According to r2SCAN with HSE06 band edges, selenium on the antimony site in half-Heusler yttrium platinum antimonide (in the growth that favours it most) (remark: further charges may be stable) has an E_form (EF at midgap) of 1.65 eV.

According to r2SCAN meta-GGA, Pd₂PtSn₂ (Cmc2₁) has a reflectance at a wavelength of 450 nm of 52 %, a reflectance at a wavelength of 550 nm of 57 %, a reflectance at a wavelength of 633 nm of 57 % and a reflectance at a wavelength of 650 nm of 57 %.

According to r2SCAN+rVV10, (H₃O)I·2H₂O (Cc) has an E_above_hull of 0.0 meV per atom, a cohesive energy per atom of 3.32 eV/atom, a D_calc of 2.58 g/cm3 and a formation enthalpy with spin-orbit coupling of -0.920 eV/atom.

According to r2SCAN meta-GGA, HfCoBN (P4/nmm) has a per-atom electron population of the occupied Hf(5d) states of 2.5, an occupied Hf 5d band center relative to the Fermi level of -4.38 eV, a per-atom electron population of the occupied Co(3d) states of 7.8, an occupied Co 3d band center relative to the Fermi level of -2.34 eV, a per-atom electron population of the occupied B(2p) states of 2.4 and an occupied B 2p band center relative to the Fermi level of -4.97 eV.

At the r2SCAN + spin-orbit coupling level, conduction electrons in chalcopyrite magnesium germanium arsenide shows a 900 K Seebeck coefficient when doped to 1e+18 carriers per cubic centimeter of -589 μV K⁻¹, a 900 K Seebeck coefficient when doped to 1e+19 carriers per cubic centimeter of -405 μV K⁻¹, a 900 K Seebeck coefficient when doped to 1e+20 carriers per cubic centimeter of -266 μV K⁻¹ and a 900 K Seebeck coefficient when doped to 1e+21 carriers per cubic centimeter of -140 μV K⁻¹.

At the r2SCAN meta-GGA level, PdPtGa (Pnma) shows a ħω_p (intraband, unscreened) of 4.63 eV, a minimum unscreened ħω_p over polarizations of 3.16 eV, a lowest plasmon frequency of 18.54 eV, a plasmonic quality factor −ε1/ε2 at 633 nm of 0.24, a solar-weighted absorptance of an optically thick sample of 39 % and a fraction of daylight transmitted by a 10-nm-thick film of 24 %.

At the r2SCAN meta-GGA level, MgZn2MoN4 (I-42m) shows a mean Bader effective charge QB of Mg of 1.71 e, a mean Bader effective charge QB of Zn of 1.13 e, a mean Bader effective charge QB of Mo of 2.25 e and a mean Bader effective charge QB of N of -1.55 e.

At the r2SCAN shifted to the HSE06 gap level, MgPaSbO6 (P-31c) shows a RI at 589 nm (polarization ⊥ c) of 2.00 and a refractive index at 589 nm for light polarized along c of 1.99.

At the r2SCAN meta-GGA level, ZrSi2O6 (C2/c) shows an elastic tensor component C11 of 170 GPa, an elastic tensor component C12 of 82.9 GPa, an elastic tensor component C13 of 40.2 GPa, an elastic tensor component C22 of 182 GPa, an elastic tensor component C23 of 59.5 GPa and an elastic tensor component C33 of 191 GPa.

According to r2SCAN meta-GGA, CaYAuSi₃ (Fmmm) has a DOS at EF with SOC of 0.37 per eV per atom.

At the r2SCAN meta-GGA level, Ni₂Zn₃Sn₂ (P6₃/mmc) shows a spectral width of the hyperbolic regime of 0.00 eV and a mean ε2 over 800–2500 nm (interband only, no Drude term) of 24.

At the HSE06 hybrid DFT level, CuAl2AsTe2 (I-4m2) shows a lowest optical phonon frequency at Γ (imaginary shown as negative) of 57.24 cm⁻¹.